First-principles data

Crystal  Method  Result
Si(111) (Fd-3m) with a CoSi₂(111) (Fm-3m) overlayer  r²SCAN+rVV10  smallest cross-interface atomic separation 2.34 angstrom
GaAs(100) (F-43m) with an InGaP₂(001) (P-4m2) [zincblende (100)] overlayer, coincidence cell 2  r²SCAN+rVV10  min. cross-interface atomic distance 2.38 angstrom